formula	symmetry	system	theory	result
SnNS	P21/c	-	r2SCAN+rVV10	me* along c 0.19 m₀; electron effective mass along b 0.21 m₀; me* (⊥ bc) 30 m₀
IrSbS4	C2/m	-	r2SCAN+rVV10 shifted to the HSE06 gap	n(589 nm) for E ⊥ bc 3.25; index of refraction for b-polarized light (589 nm) 3.73; nc(589 nm) 4.21
V-Mo-Rh compound V5MoRh2	Amm2	-	r2SCAN	g(EF) 0.93 per eV per atom
YMgZn2	Fm-3m	-	r2SCAN	unscreened plasma frequency 5.67 eV; rms Fermi velocity ⟨v_F²⟩^(1/2) 8.81 ×10⁵ m/s; λ × ρ0 13.6 ×10⁻¹⁶ Ω m²
monoclinic InSe	-	300 K	r2SCAN+rVV10	cubic-to-harmonic force ratio in percent at classical thermal displacements 19; percentage of the inverse lifetime of heat-carrying phonons due to four-phonon collisions 11; tunnelling contribution as a percentage of thermal conductivity 1
Zr2BiO2 (zirconium bismuth oxide)	I4/mmm	-	r2SCAN	average volume per atom 16.3 Å^3/atom
Pd-Au-In-Sn compound Pd2Au8InSn	P-1	-	r2SCAN	enthalpy of formation -0.15 eV/atom
C14H8Se2	P21/c	-	rVV10	bulk elastic modulus 13 GPa